We ran r2SCAN on EuNi4B (space group P6/mmm) and found that its formation energy is -0.29 eV per atom.